First-principles data

Formula, Space group, System, experimental value, Method, Remark, Result
ordered Sc₀.₁₂₅Al₀.₈₇₅N, Cm, "N-site O, at (0.76, 0, 0.65) on Wyckoff site 2a, growth optimized to form this defect", -, r²SCAN with HSE06 band edges, further charges may be stable, formation energy with Fermi level in mid gap -0.05 eV
ZrRuIrAl, F-43m, -, -, r2SCAN, -, "electrons per atom (filled shells, Zr 4d) 2.9; band centre from the valence band top (filled shells, Zr 4d) -3.48 eV; electrons per atom (filled shells, Ru 4d) 7.5; band centre from the valence band top (filled shells, Ru 4d) -2.59 eV; electrons per atom (filled shells, Ir 5d) 8.0; band centre from the valence band top (filled shells, Ir 5d) -3.54 eV"
Ca₄MgIn₅, P4/mmm, -, -, r2SCAN, -, plasma frequency 5.54 eV; rms Fermi velocity 8.84 ×10⁵ m/s; resistivity times mean free path 14.9 ×10⁻¹⁶ Ω m²; lowest plasma frequency 4.82 eV; highest plasma frequency 5.87 eV; resistivity times mean free path along best axis 13.6 ×10⁻¹⁶ Ω m²
reidite (zirconium silicate), I4₁/a, -, ZrSiO4 (amorphous): band gap = 6.0 eV, HSE06, -, calculated least direct gap 6.09 eV; calculated band gap with spin-orbit coupling 5.97 eV
ScTiSb, P6₃/mmc, -, -, r²SCAN+rVV10, -, largest atomic moment 1.26 μB; magnetisation 0.00 T; size of the spin polarisation at Fermi level 0.00 %; lead of parallel spins over the best other order -71 meV per magnetic atom
C4H5BK2O7, P212121, -, -, HSE06, -, calculated least direct gap 5.33 eV; calculated band gap with spin-orbit coupling 5.33 eV
HgGa₄P₄Se, R3m, -, -, HSE06 + spin-orbit coupling, -, undoped Seebeck coefficient (900 K) -667 μV/K
LiGeS₂, P1̄, -, -, r2SCAN, -, energy above hull 31 meV/atom; cohesive energy 3.66 eV/atom; density 2.82 g/cm³
Gd₃SbO₃, C2/m, calculated at 300 K, -, r2SCAN, -, lattice thermal conductivity (a) 2.1 W/(m K); lattice thermal conductivity (b) 3.6 W/(m K); lattice thermal conductivity (c) 2.0 W/(m K)
TlYSn₂Br₈, P2/m, -, -, r²SCAN+rVV10, -, energy above hull 69 meV/atom; cohesive energy 3.35 eV/atom; density 4.60 g/cm³; formation energy with spin-orbit coupling -1.210 eV/atom
tin triphosphide/H-terminated diamond(111) contact, -, -, -, r²SCAN with HSE06 band edges, this method failed its lab check, electron barrier 4.82 eV; hole barrier 0.48 eV
LaAlWO6, P312, -, -, r2SCAN, -, strongest infrared line 494 cm-1; strongest infrared line's intensity 2622 km/mol; total infrared intensity 10152 km/mol; highest polar longitudinal frequency 786 cm-1
Mg₂SnZn₂Te₅, Imm2, -, -, PBEsol, -, lowest optical phonon at the zone centre (negative if imaginary) 21.85 cm⁻¹; mean electronic relative permittivity 8.414; long-wavelength refractive index (mean over directions) 2.901
BaMg₃Au₂, P6/mmm, -, -, r2SCAN, -, absorption of a small sphere in water (400 to 700 nm) 25 μm²/μm³; absorption of a small sphere in water (700 to 1350 nm) 3.2 μm²/μm³
Co2RhIr9, P4/mmm, -, -, r2SCAN, -, largest spin moment within a sphere 2.05 μB
C₂H₇NS, Cc, pressurized to 4.5 GPa, -, r²SCAN+D3(BJ), -, hole mass (harmonic mean over directions) 1.310 m_e
Rb₂BO₂(OH), Pnma, -, -, HSE06, -, calculated least direct gap 4.91 eV; calculated band gap with spin-orbit coupling 4.91 eV
Zr₂Ti₃Ge₄, P2₁/c, -, -, r2SCAN, "metallic, and in good metals electrons carry most of the heat", bulk over shear modulus 1.52; longitudinal sound speed 6.31 km/s; transverse sound speed 3.74 km/s; mean sound speed 4.14 km/s; Debye temperature 479 K; minimum lattice thermal conductivity 1.2 W/(m K)
TlPb2NpBr8, P2/m, -, -, HSE06, -, calculated band gap 3.11 eV
CaAu₂Al₃, C2/m, -, -, r2SCAN, -, absorption of a small sphere in water (400 to 700 nm) 21 μm²/μm³; absorption of a small sphere in water (700 to 1350 nm) 4.7 μm²/μm³
Ni₂Ga₂Al, P3̄m1, -, -, r2SCAN, "metallic, and in good metals electrons carry most of the heat", electronic thermal conductivity by Wiedemann Franz at 300 K 120 W/(m K); bulk over shear modulus 1.74; longitudinal sound speed 6.05 km/s; transverse sound speed 3.45 km/s; mean sound speed 3.83 km/s; Debye temperature 479 K; minimum lattice thermal conductivity 1.3 W/(m K)
BaAgBiS₃, P2₁/m, calculated at 300 K, -, r²SCAN+rVV10, -, median free path (heat carriers) 27 nm; median speed (heat carriers) 1.8 km/s; median lifetime (heat carriers) 11 ps
Cr₃Rh₇, C2/m, -, -, "Meep, on r²SCAN", -, wire-grid extinction ratio at 365 nm 35.7 dB; wire-grid transmittance at 365 nm 72 %
CaGe2NbO7, C2, at 300 K, -, r2SCAN, -, cubic forces at classical thermal displacements percent of harmonic 16; four phonon percent of heat carrying phonons scattering 23; tunnelling percent of conductivity 31
TeSeO4, Ima2, -, -, HSE06, -, calculated least direct gap 4.31 eV; calculated band gap with spin-orbit coupling 4.04 eV
La₃Y₂, R3̄m, -, -, r2SCAN, -, shear modulus 20.7 GPa; Young's modulus 49.8 GPa; Poisson ratio 0.20; density 5.44 g/cm³; hydrostatic bulk modulus 28.0 GPa; universal anisotropy index 1.3
Li₄Y₃PuTe₈, R3̄m, -, -, r²SCAN+rVV10, -, nearest neighbours (Li–Te) 3.01 Å; nearest neighbours (Y–Te) 3.08 Å; nearest neighbours (Pu–Te) 3.12 Å
R32 Ni3Se2(10-11) on Cmcm ZrSi2(010), -, -, -, r²SCAN+rVV10, -, work of separation 2.34 J/m²; shortest distance across 2.25 Å
TiVSiO₅, C2/c, -, -, r²SCAN+U, -, lead of the best altermagnetic order over the best other -10.8 meV per magnetic atom
Ta5WMo4, P4/mmm, -, -, r2SCAN, -, bulk modulus 244 GPa
"junction between Ga₀.₅In₀.₅As and AlSb₀.₈₁₂₅As₀.₁₈₇₅, coherently strained to (001)-oriented InP", -, -, -, HSE06 + spin-orbit coupling, -, electron barrier from the first layer into the second 0.818 eV; hole barrier from the first layer into the second -0.273 eV; calculated first layer's gap 0.652 eV; calculated second layer's gap 1.20 eV
thulium oxyiodide, P4/nmm, calculated at 300 K, -, r²SCAN+rVV10, -, median speed (heat carriers along the best direction) 1.9 km/s; median lifetime (heat carriers along the best direction) 6.1 ps